r2SCAN meta-GGA predicts that Sn 3d core electrons in AgAsO$_{5}$Sn in C2/c, monoclinic (reference: white tin, in space group 141) has a BE relative to the VBM of 485.86 eV, a core-electron binding energy shift (ΔCEBE) of 0.96 eV, a core-level shift in the initial-state approximation of -0.87 eV and a core-level shift due to final-state effects of 1.84 eV.
r2SCAN meta-GGA predicts that Ca$_{2}$InZn$_{7}$ in P$\bar{4}$m2, tetragonal has a width of the energy range where the principal components of Re ε differ in sign of 0.00 eV and an average interband ε₂ between 800 and 2500 nm of 28.
r2SCAN meta-GGA gives Sn-119 Moessbauer spectrometry of CSbSc$_{4}$Sn in Cmcm, orthorhombic a Sn Mössbauer isomer shift with respect to CaSnO$_{3}$ or SnO$_{2}$ of 1.75 mm/s, a Mössbauer quadrupole splitting of tin of 0.39 mm/s, an electric field gradient V$_{zz}$ at Sn of -4.67 ×10²¹ V/m² and a tin electric field gradient (EFG) asymmetry parameter of 0.02.
PET-OMat-S (machine-learned potential) predicts that cubic inverse perovskite Ca$_{3}$GeO (+1.5% [001] uniaxial strain, lateral dimensions fixed) has a lowest q = 0 optical phonon frequency ν$_{opt}$ (minus sign if imaginary) of 95.91 cm-1.
r2SCAN meta-GGA predicts that Sc$_{2}$Se in P6$_{3}$mc, hexagonal has a density of states N(E) averaged over approximately E$_{F}$ ± 0.2 eV of 1.075 states/eV per atom.
r2SCAN meta-GGA gives CaCu3O4 in Cmmm (at 300 K) a phonon frequency below which 50% of the heat is carried for a grain size of 100 nm of 116 cm-1 and a phonon frequency below which 90% of the heat is carried for a grain size of 100 nm of 265 cm-1.
r2SCAN+rVV10 with HSE06 band edges predicts that the H interstitial ($\mathrm{H_{i}}$) in Al$_{3}$GaSb$_{4}$ in P$\bar{4}$3m, cubic (optimal growth conditions for forming the defect) has a defect formation energy at the valence band maximum (q = +1) of 1.42 eV, a defect formation energy at the valence band maximum (q = 0) of 2.29 eV and a defect formation energy at the valence band maximum (q = -1) of 2.50 eV.
HSE06 hybrid DFT gives Ga 2p3/2 core electrons in Ga$_{2}$S$_{4}$Te in I4/m, tetragonal a BE relative to the VBM of 1113.79 eV.
r2SCAN meta-GGA gives the O–Te complex ($\mathrm{O_{As}}$–$\mathrm{Te_{As}}$) in zinc-blende AsGa a relative energy of the most stable configuration found at 5.67 Å separation (q = +2, closest pair set to zero) of -0.01 eV.
r2SCAN+SOC gives GaTe in R3m, rhombohedral (remark: The undoped crystal's own electrons and holes change the coefficient by 10 μV/K or more up to 10¹⁸ per cm³ at 600 K and up to 10¹⁹ at 900 K, and the second set's often at heavier doping and lower temperature too. Those values hang on the gap, and on giving electrons and holes the same relaxation time. r2SCAN usually makes a gap too narrow. HSE06 gives these bands a gap of 0.87 eV) a n$_{i}$(300 K) of 2.3e+14 per cm³, a n$_{i}$(600 K) of 1.3e+17 per cm³ and a n$_{i}$(900 K) of 1.5e+18 per cm³.
r2SCAN+U predicts that Li$_{2}$NiO$_{7}$P$_{2}$ in P2$_{1}$, monoclinic has a density-of-states mass of conduction electrons of 26 mₑ, a 300 K effective density of conduction-band states N$_{C}$ of 3.3e+21 per cm³, a spacing of the two lowest conduction bands in the spin channel of the CBM of 0.09 eV, a m$_{h}$* of 5.6 mₑ, a DOS effective mass m*$_{DOS}$ (holes) of 9.2 mₑ and an effective density of states for holes at T = 300 K of 6.9e+20 per cm³.
r2SCAN meta-GGA predicts that BrCs$_{2}$F$_{6}$Fe in I4/mmm, tetragonal (under uniaxial strain of -1.2% in the [110] direction) has an average volume per atom of 20 Å^3/atom.
HSE06 hybrid DFT gives Ag3CuF6 in P21/c a calculated minimum direct energy gap of 1.64 eV.
PET-OMat-S (machine-learned potential) predicts that Pu2C3-type C$_{3}$Y$_{2}$ (under uniaxial strain of -2% in the [110] direction) has an E$_{strain}$ of 0.776 meV/atom and a σ$_{uniaxial}$ (tensile > 0) of -2.692 GPa.
r2SCAN+SOC predicts that holes in Y3Ag3TeS8 in R-3m has a thermoelectric power (TEP) at 600 K with doping of 1e+18 per cubic centimetre of 664 uV/K, a thermoelectric power (TEP) at 600 K with doping of 1e+19 per cubic centimetre of 466 uV/K, a thermoelectric power (TEP) at 600 K with doping of 1e+20 per cubic centimetre of 274 uV/K and a thermoelectric power (TEP) at 600 K with doping of 1e+21 per cubic centimetre of 124 uV/K.
r2SCAN+rVV10 and r2SCAN gives C$_{3}$H$_{8}$ON$_{2}$ in Fdd2, orthorhombic an average energy of the polar longitudinal-optic modes of 53 meV.
r2SCAN+rVV10 predicts that Ba$_{2}$BiPaS$_{6}$ in C2/m, monoclinic has an average Bader volume of Ba of 28.5 Å^3, an average Bader volume of Bi of 20.7 Å^3, an average Bader volume of Pa of 18.4 Å^3 and an average Bader volume of S of 31.1 Å^3.
MACE-MPA-0 (machine-learned potential) predicts that Ag2Ga2SeTe3 in C2 has a Hill-averaged shear modulus G$_{H}$ of 14.67 GPa, an E$_{Hill}$ of 39.07 GPa, an isotropic Poisson ratio (VRH) of 0.331, a longitudinal sound velocity v$_{l}$ (polycrystalline) of 3.219 km/s, a polycrystalline shear wave velocity of 1.617 km/s and an elastic Debye temperature θ$_{D}$ of 173.3 K.
r2SCAN meta-GGA gives CCuLiO$_{3}$ in Ibca, orthorhombic an average volume per atom of 11 Å^3/atom.
r2SCAN meta-GGA gives F$_{6}$Li$_{2}$Zr in P$\bar{3}$1m, trigonal (at T = 300 K) a κ$_{ph}$ of 3.6 W/mK, an isotopically pure lattice thermal conductivity of 3.6 W/mK, a κ$_{lat}$ (grain size 100 nm) of 3.1 W/mK, a lattice thermal diffusivity of 1.1 mm²/s, a ρc_v of 3.14 MJ/(m³ K) and a heat-capacity-weighted anharmonic linewidth (% of frequency) of 4.9.
r2SCAN+U+rVV10 gives Br$_{8}$CsMn$_{2}$Sn in P$\bar{3}$, trigonal a m$_{h}$ (∥ ab) of 9.3 mₑ and a hole effective mass along c of 3.8 mₑ.
r2SCAN meta-GGA gives PdPtTi in Pnma, orthorhombic an optical reflectivity R at 450 nm of 52 %, an optical reflectivity R at 550 nm of 54 %, an optical reflectivity R at 633 nm of 54 % and an optical reflectivity R at 650 nm of 54 %.
r2SCAN with HSE06 band edges gives a Mn-on-Zr substitution ($\mathrm{Mn_{Zr}}$) in O$_{9}$Pb$_{3}$Ti$_{2}$Zr in Pmm2, orthorhombic (optimal growth conditions for forming the defect) (remark: further charges may be stable) a defect formation energy with E$_{F}$ halfway between the VBM and CBM of 0.27 eV.
r2SCAN meta-GGA predicts that Ba4Ru3TaO12 in R-3m has a dE_g/dP of -17.4 meV/GPa, a calculated volumetric deformation potential of the energy gap of 2.35 eV, a calculated dE_g^dir/d ln V of 1.79 eV, a logarithmic volume derivative of the magnetic moment of 1.49 and a bulk modulus of 135 GPa.
r2SCAN meta-GGA gives Au$_{8}$MgMn$_{2}$ in C2/m, monoclinic a net magnetic moment μ of 0.0 μ_B/atom.
PET-OMAD-S (machine-learned potential) predicts that La2Ru2GeSi in P4mm has a bulk elastic modulus of 84 GPa.
r2SCAN meta-GGA predicts that YCu4Al8 in I4/mmm has an electric field gradient V$_{zz}$ at Cu of -2.08 ×10²¹ V/m², a copper electric field gradient (EFG) asymmetry parameter of 0.61, a Cu quadrupolar coupling magnitude of 11.1 MHz and a Cu NQR frequency ν$_{NQR}$ (highest line) of 5.87 MHz.
HSE06 hybrid DFT predicts that antisite B on the N sublattice ($\mathrm{B_{N}}$) in hexagonal BN (remark: B_N(+1) may not be converged) has a (+1/0) donor level above the valence band of 0.59 eV and a (+1/0) donor level below the conduction band of 4.96 eV.
r2SCAN meta-GGA gives Cu$_{2}$Pt$_{5}$Sn in Pbam, orthorhombic a 5d orbital population per Pt atom (occupied states) of 9.1, an occupied Pt 5d band center relative to the Fermi level of -3.26 eV, a 3d orbital population per Cu atom (occupied states) of 9.7, an occupied Cu 3d band center relative to the Fermi level of -2.35 eV, a 5s orbital population per Sn atom (occupied states) of 1.3 and an occupied Sn 5s band center relative to the Fermi level of -8.79 eV.
r2SCAN+rVV10 gives Ba$_{8}$FRh$_{2}$ in C2/m, monoclinic a monolayer thickness between outermost atomic centers of 4.38 angstrom, an interlayer distance in the bulk crystal of 7.39 angstrom and a shortest interlayer contact of 4.51 angstrom.
r2SCAN meta-GGA gives Ca$_{2}$O$_{6}$SrTe in R$\bar{3}$, rhombohedral a hull distance of 87 meV/atom, a cohesive energy per atom of 5.06 eV per atom, a mass per unit volume of 4.55 g/cm³ and a formation enthalpy with spin-orbit coupling of -2.525 eV per atom.
DFT (PBEsol) gives N$_{2}$TiW in P3m1, trigonal an average volume per atom of 12 Å^3/atom.